Calculated properties

According to DFT (LDA), BeHgS₂ (P3m1) has a unit cell volume (Z = 1) of 74.69 Å³.